Calculated properties

formula & symmetry & case & method & surface formation energy [J/m2] \\
\hline
tetragonal RhCoHf$_2$Sb$_2$ & I$\bar{4}$2d, #122 & (1 0 2) surface, spin-restricted & DFT-r2SCAN & 1.81 \\